Computed values

formula  symmetry  theory  result
monoclinic Mg3OsH6  Cc  r2SCAN  unit cell volume 416.0 Å³; number of atoms in the cell 40
trigonal LiYS2  P-3m1  HSE06  volume of the unit cell 82.35 Å³; number of atoms in the cell 4
tetragonal NiAgCu5  I4mm  SevenNet-0 (machine-learned potential)  volume of the conventional unit cell (Z = 2) 175.7 Å³
LiNaTa2S6  Amm2  r2SCAN  unit cell volume 604.3 Å³; number of formula units Z 2
cubic ReNiAs  F-43m  rSCAN  cell volume V (12 atoms) 177.0 Å³
tetragonal RbNaGa2Si2  P4mm  BEEF-vdW  cell volume V 156.9 Å³; number of formula units Z 1
ZrTi2Nb2N5  R3m  PET-OMat-S (machine-learned potential)  unit cell volume (hexagonal axes, Z = 3) 320.4 Å³
tetragonal MnAu2  I4/mmm  PET-OMat-S (machine-learned potential)  cell volume V (Z = 2) 101.3 Å³
tetragonal SnS2  P42/mnm  PBE  unit cell volume (Z = 2) 149.9 Å³
orthorhombic Zn2SnO4  Pbam  PBE  cell volume 169.4 Å³; number of formula units Z 2
RbAg2H2F  I4/mmm  r2SCAN  volume of the unit cell (12 atoms) 202.4 Å³
monoclinic Cs2SrZn2Se3S  Cm  r2SCAN  unit cell volume (18 atoms) 552.3 Å³
orthorhombic ZnBe3Se3S  Pmn21  r2SCAN  cell volume V 283.8 Å³; number of formula units Z 2; volume per atom 17.74 Å³
hexagonal Ti2RhAuAl2  P-6m2  r2SCAN  cell volume (6 atoms) 93.42 Å³
tetragonal SrCaSn2N4  P4mm  r2SCAN+D3(BJ)-ATM  unit-cell volume (8 atoms) 128.2 Å³
monoclinic Cu2AgZn8  C2/m  r2SCAN  unit cell volume 300.5 Å³; number of formula units Z 2; volume per atom 13.66 Å³